Simulation summary

formula & space group & functional & result \\
\hline
MoRuRhAl & P4mm & DFT (r2SCAN) & volume of the conventional unit cell 55.59 Å³; number of formula units Z 1 \\
Ge3Si & P-4m2 & DFT-PBE & volume of the conventional unit cell 91.88 Å³; number of atoms in the cell 4 \\
CrMg$_{2}$Pd$_{9}$ & P4/mmm & DFT (r2SCAN) & volume of the conventional unit cell 180.4 Å³; number of formula units Z 1 \\
Cl$_{4}$KTlV & I4mm & r2SCAN+U+rVV10 & volume of the conventional unit cell (14 atoms) 374.8 Å³ \\
GePSr & P4/nmm & hybrid DFT (HSE06) & volume of the conventional unit cell (Z = 2) 157.1 Å³ \\
Zr2NiGeSi & C2/m & DFT (r2SCAN) & volume of the conventional unit cell (Z = 4) 327.8 Å³ \\
O$_{7}$Sb$_{2}$Sc$_{2}$Sr & R32 & DFT-PBEsol & volume of the conventional unit cell (hexagonal axes, 36 atoms) 654.6 Å³ \\
BiOSe & I4/mmm & BEEF-vdW & volume of the conventional unit cell 259.8 Å³; number of formula units Z 4; volume per atom 21.65 Å³ \\
Br$_{3}$GeRb & Pmc2$_{1}$ & r2SCAN+rVV10 & volume of the conventional unit cell (10 atoms) 334.3 Å³ \\
NbSe$_{4}$V & P2/m & PBE+D3(BJ) & volume of the conventional unit cell (6 atoms) 119.3 Å³ \\
Sr2NiH4 & I4/mmm & DFT-PBEsol & volume of the conventional unit cell 191.8 Å³; number of formula units Z 2; volume per atom 13.70 Å³ \\
inverse spinel O$_{4}$SnZn$_{2}$ & Imma & r2SCANh & volume of the conventional unit cell (Z = 4) 321.7 Å³ \\
NbSi & Cmmm & DFT-PBEsol & volume of the conventional unit cell 61.66 Å³; number of formula units Z 2 \\
Nb$_{2}$Pd & I4/mcm & HSE12 & volume of the conventional unit cell 206.5 Å³; number of formula units Z 4 \\
Nb2Ge3 & C2/m & PET-OMat-S (machine-learned potential) & volume of the conventional unit cell 170.4 Å³; number of formula units Z 2 \\
wurtz-stannite Ag$_{2}$CdGeS$_{4}$ & - & DFT-PBEsol & volume of the conventional unit cell 356.1 Å³; number of atoms in the cell 16; volume per atom 22.26 Å³ \\